NbPtS3Se (Pm)
functional: SCAN+rVV10
unit cell volume: 115.8 Å³
number of formula units Z: 1
volume per atom: 19.31 Å³

Cd3MnS2Se2 (R-3m)
functional: DFT (PBEsol)
unit cell volume (hexagonal axes, Z = 3): 485.3 Å³

BiMnS2Cl (Pnma)
functional: DFT (r2SCAN)
unit cell volume (Z = 4): 480.4 Å³

Ag2AlGaS3Te (P1)
functional: WC
unit cell volume: 183.3 Å³
number of atoms in the cell: 8
volume per atom: 22.91 Å³

1T-TiSe2
functional: PBE+D3(BJ)
unit cell volume (3 atoms): 61.36 Å³

Al5P2As3 (Imm2)
functional: DFT (PBEsol)
unit cell volume: 438.0 Å³
number of formula units Z: 2

CaCu2Si (R-3m)
functional: DFT (r2SCAN)
unit cell volume (hexagonal axes, 12 atoms): 214.2 Å³

InGaNAs (R3m)
functional: SevenNet-l3i5 (machine-learned potential)
unit cell volume (hexagonal axes): 234.6 Å³
number of atoms in the cell: 12

Ce2BaSnO6 (R3)
functional: DFT (PBEsol)
unit cell volume (hexagonal axes): 503.2 Å³
number of formula units Z: 3

La5Ir2B6 (R-3m)
functional: DFT (r2SCAN)
unit cell volume (hexagonal axes): 705.5 Å³
number of formula units Z: 3

WMo3Ir2Pt2 (Pmm2)
functional: DFT (PBE)
unit cell volume: 121.6 Å³
number of formula units Z: 1

CsPbCO3F (P-6m2)
functional: PBEsol+SOC
unit cell volume (7 atoms): 124.2 Å³

Tl2BaTe2 (R-3m)
functional: r²SCAN+rVV10
unit cell volume (hexagonal axes): 572.6 Å³
number of formula units Z: 3

TaTi2Co6 (C222)
functional: EAM (force field)
unit cell volume: 237.9 Å³
number of atoms in the cell: 18

Rh5AgIn4 (P4/mmm)
functional: r²SCAN+D3(BJ)-ATM
unit cell volume: 161.3 Å³
number of atoms in the cell: 10

Ag2TiMoO6 (P4/mmm)
functional: CHGNet 0.3.0 (machine-learned potential)
unit cell volume (Z = 1): 121.3 Å³
volume per atom: 12.13 Å³

Cu2InGaO4 (Pmma)
functional: DFT (PBE)
unit cell volume: 205.7 Å³
number of formula units Z: 2

Zr3Co2PdAl3 (P-62m)
functional: PET-OMat-S (machine-learned potential)
unit cell volume: 148.5 Å³
number of formula units Z: 1
volume per atom: 16.50 Å³

In5AlAs2P4 (P1)
functional: PET-OMAD-S+D3(BJ) (machine-learned potential)
unit cell volume (Z = 1): 295.7 Å³

Nb3CN2 (P-6m2)
functional: PET-OMat-S (machine-learned potential)
unit cell volume: 68.00 Å³
number of formula units Z: 1
volume per atom: 11.33 Å³

LaZrNi2Ge2 (P-3m1)
functional: r²SCAN+rVV10
unit cell volume (6 atoms): 109.1 Å³
volume per atom: 18.19 Å³

LaNi2Ga2 (I4/mmm)
functional: r²SCAN+rVV10
unit cell volume (Z = 2): 174.0 Å³

Ra2AcBiO6 (C2/m)
functional: r²SCANh
unit cell volume (Z = 2): 362.0 Å³

LaMgPtGe2 (I-4m2)
functional: optB88-vdW
unit cell volume: 205.0 Å³
number of atoms in the cell: 10
volume per atom: 20.50 Å³

AlOF (Pnma)
functional: DFT (r2SCAN)
unit cell volume: 370.4 Å³
number of formula units Z: 12
volume per atom: 10.29 Å³

LiBa4Ta3O12 (P63mc)
functional: RPBE
unit cell volume: 588.0 Å³
number of atoms in the cell: 40

AlGa2BNP3 (Pm)
functional: DFT (PBEsol)
unit cell volume (Z = 1): 124.2 Å³
volume per atom: 15.52 Å³

WC-type NbN (P-6m2)
functional: DFT (PBE)
unit cell volume (2 atoms): 21.86 Å³

AlZr2Au3 (P4/mmm)
functional: vdW-DF-cx
unit cell volume: 107.8 Å³
number of formula units Z: 1

Hf4Sb3AsBi4 (I4mm)
functional: DFT (PBEsol)
unit cell volume: 594.5 Å³
number of formula units Z: 2
volume per atom: 24.77 Å³

CdIn4P4Se (R3m)
functional: DFT (PBEsol)
unit cell volume (hexagonal axes, Z = 3): 777.6 Å³

Li6PO5Cl (F-43m)
functional: hybrid DFT (HSE06)
unit cell volume: 553.7 Å³
number of formula units Z: 4